{"compound": "(001) tellurium trioxide surface", "space_group": "C2/m, no. 12", "system": "outermost layer 3 O, subsurface 2 Te, from the bulk band edges", "method": "r2SCAN+rVV10", "surface ionisation energy [eV]": 9.5}
{"compound": "(100) HgCdTe2 surface", "space_group": "Pbam, no. 55", "method": "r2SCAN+rVV10", "surface ionisation energy [eV]": 5.3}
{"compound": "(111) AlNb4Te4Se4 surface", "space_group": "F-43m, no. 216", "system": "outermost layer Al, subsurface Se, from the bulk band edges", "method": "r2SCAN+rVV10", "surface ionisation energy [eV]": 5.5}
{"compound": "(100) lanthanum vanadate surface", "space_group": "P4/nbm, no. 125", "system": "5.7 Å film", "method": "r²SCAN", "surface ionisation energy [eV]": 7.3}
{"compound": "(100) orthorhombic silver indium diselenide surface", "system": "14.6 Å film", "method": "optB88-vdW", "surface ionisation energy [eV]": 5.7}
{"compound": "(01-12) BaZr4(PO4)6 surface", "space_group": "R-3, no. 148", "system": "outermost layer P, subsurface O, from the bulk band edges", "method": "HSE06", "surface ionisation energy [eV]": 8.2}
{"compound": "(110) BaCa3Se4 surface", "space_group": "P4/mmm, no. 123", "system": "15.3 Å film", "method": "HSEsol", "surface ionisation energy [eV]": 5.0}
{"compound": "(130) Ba2NbF8 surface", "space_group": "Cm, no. 8", "system": "outermost layer F, subsurface 2 F, from the bulk band edges", "method": "r²SCAN", "surface ionisation energy [eV]": 4.6}
{"compound": "(110) BeAl2SiN4 surface", "space_group": "Pmn21, no. 31", "method": "r²SCAN", "surface ionisation energy [eV]": 6.1}
{"compound": "(116) InAl2Sb3 surface", "space_group": "P-4m2, no. 115", "method": "r2SCAN+rVV10", "surface ionisation energy [eV]": 5.0}
{"compound": "Ba2SnS4", "space_group": "Ama2", "system": "(010) surface, ending in half a plane of Ba over S, from the bulk band edges", "method": "HSE06", "surface ionisation energy [eV]": 5.0}
{"compound": "(100) SrSc4Si5O17 surface", "space_group": "P21/m, no. 11", "method": "r²SCAN", "surface ionisation energy [eV]": 6.8}